Calculated properties

When Zn16GaAl15O16N16 (Cm) is calculated with r2SCANh, the total magnetic moment per atom is 0.00 μ_B/atom.
When Pu2OBr8 (Immm) is calculated with r2SCAN+rVV10 shifted to the HSE06 gap, the long-wavelength limit of the optical refractive index n_∞ is 2.30, the electronic dielectric constant is 5.31, the refractive index at 589 nm is 2.08, the long-wavelength Δn is 0.471, the birefringence at 589 nm is 0.448 and the lowest photon energy with direct absorption coefficient α_dir ≥ 1 μm⁻¹ is 1.22 eV.
We ran r2SCAN meta-GGA on La5Ga2Sn5 (C2/m) and found that its number of 5d electrons per lanthanum atom in filled states is 2.1, its E_F-referenced center of mass of the occupied La 5d partial DOS is -1.82 eV, its number of 4f electrons per lanthanum atom in filled states is 0.1, its E_F-referenced center of mass of the occupied La 4f partial DOS is -1.31 eV, its number of 4s electrons per gallium atom in filled states is 1.1 and its E_F-referenced center of mass of the occupied Ga 4s partial DOS is -6.77 eV.
We ran r2SCAN+rVV10 on Rb8AuI4Br3 (R-3m) and found that its V_zz at the Br nucleus is -1.34 ×10²¹ V/m², its EFG asymmetry (Br) is 0.02, its Br NQCC (absolute value) is 10.0 MHz and its highest-frequency Br NQR line is 5.01 MHz.